Task: estimate the r²SCAN result for rhombohedral Ba$_3$Pd$_2$Pt$_7$ (#166).
Answer: mean Bader charge (Ba) 1.28 e, mean Bader charge (Pd) -0.12 e and mean Bader charge (Pt) -0.52 e